Compound; Space group; System; Theory; Result
Y3BiSe2; P-3m1; -; Eliashberg theory (on r²SCAN's linear response, with PBEsol's spin-orbit correction); "r2SCAN electronic specific heat coefficient γ, including any spin-orbit correction 8.72 mJ/(mol K²); anisotropic Migdal–Eliashberg critical temperature T_c (r²SCAN, SOC-corrected where applicable) 1.1 K; electron-phonon coupling constant 0.50; r2SCAN-based isotropic Migdal–Eliashberg critical temperature corrected for spin-orbit interaction where applicable 0.9 K; clean-limit λ_L (r2SCAN, SOC-corrected where applicable) 74 nm; coherence length ξ of the defect-free superconductor from r2SCAN, with any correction for spin-orbit interaction 533 nm"
Ti2NbGaH; P4/mmm; spin-orbit: if heavy; r²SCAN with the coupling to phonons; r2SCAN electronic specific heat coefficient γ, including any spin-orbit correction 23.54 mJ/(mol K²)
Zr4Zn2O; C2/m; -; r²SCAN with the coupling to phonons; r2SCAN electronic specific heat coefficient γ, including any spin-orbit correction 26.49 mJ/(mol K²)
Sc2Zn15Al2; R-3m; -; r²SCAN with the coupling to phonons; r2SCAN electronic specific heat coefficient γ, including any spin-orbit correction 11.81 mJ/(mol K²)
Nb3GaN; Cmcm; -; r²SCAN with the coupling to phonons; r2SCAN electronic specific heat coefficient γ, including any spin-orbit correction 8.32 mJ/(mol K²)
SrLaGa3; Cmcm; -; r²SCAN with the coupling to phonons; r2SCAN electronic specific heat coefficient γ, including any spin-orbit correction 9.41 mJ/(mol K²)